Computed values

compound  space group  method  remark  result
bismuth gallium sulfide BiGaS3  Ama2, No. 40  r2SCAN+rVV10  -  pressure derivative of the band gap 1.7 meV/GPa; calculated derivative of the band gap with respect to ln V -0.04 eV; calculated change in the smallest direct energy gap per unit volumetric strain 2.86 eV; modulus of hydrostatic compression 24.1 GPa
bct In(110) on an orthorhombic CaSc2O4(001) substrate  -  r2SCAN+rVV10  -  minimum distance across the interface d_min 2.20 Å; interface dipole 0.887 eV
Sr2MgO2ClBr  I4mm, No. 107  DFT (PBEsol)  without LO-TO splitting  highest Γ-point phonon frequency 543 1/cm
sodium manganate(VII) (NaMnO4)  P21/c, No. 14  DFT (r2SCAN)  -  stiffness matrix element C46 -6.7 GPa